Ir2MgZr2 (No. 71) by r²SCAN -> resistivity times mean free path along worst axis 18.6 ×10⁻¹⁶ Ω m²
Ga3In2Mg8 (No. 65) by r²SCAN -> resistivity times mean free path along worst axis 18.5 ×10⁻¹⁶ Ω m²
Au2Sn2Sr (No. 11) by r²SCAN -> resistivity times mean free path along worst axis 25.0 ×10⁻¹⁶ Ω m²
BaLaNiO4 (No. 107) by r2SCAN+U -> resistivity times mean free path along worst axis 497 ×10⁻¹⁶ Ω m², spin polarisation of current 100 %
Ni9Sb2W (No. 123) by r²SCAN -> resistivity times mean free path along worst axis 24.5 ×10⁻¹⁶ Ω m², spin polarisation of current 22 %
Nb3Si4Y2 (No. 14) by r²SCAN -> resistivity times mean free path along worst axis 31.8 ×10⁻¹⁶ Ω m²
Pt15SnZn4 (No. 123) by r²SCAN -> resistivity times mean free path along worst axis 22.3 ×10⁻¹⁶ Ω m²
Ca2PtSi3 (No. 191) by r²SCAN -> resistivity times mean free path along worst axis 36.7 ×10⁻¹⁶ Ω m²